Simulation summary

At the r2SCAN level, Cu3O2F2 (P21/c, No. 14) shows a volume of 11.4 Å³/atom.
At the r2SCAN level, the 193Ir Mössbauer spectrum of Sc2Ir5Ge (Pbam, No. 55) shows a mean isomer shift against Ir metal of 0.23 mm/s.
At the r2SCAN level, EuBr2·H2O (Pnma) shows a net moment of 1.17 μB/atom.
At the r2SCAN level, Sc3GaO6 (Cmc21, No. 36) (temperature: 300 K) shows a frequency below which heat is carried in 100 nm grains (50%) of 91 cm-1 and a frequency below which heat is carried in 100 nm grains (90%) of 278 cm-1.
At the r2SCAN level, Sc2MgAl (Fm-3m, No. 225) shows an absorption of a small sphere in water (400 to 700 nm) of 18 μm²/μm³ and an absorption of a small sphere in water (700 to 1350 nm) of 4.2 μm²/μm³.
According to r2SCAN+U, InAlCr2O6 (R3, No. 146) has a mean on site force constant (In) of 300 N/m, a mean on site force constant (Al) of 272 N/m, a mean on site force constant (Cr) of 366 N/m and a mean on site force constant (O) of 243 N/m.
At the HISS+SOC level, CaB2TiO6 (R-3c, No. 167) shows a lowest optical phonon at the zone centre (negative if imaginary) of 72.04 cm⁻¹.
At the HSE06 level, HfTa2WC4 (Cm, No. 8) shows a density of states within about 0.4 eV of the Fermi level of 0.256 states/eV per atom.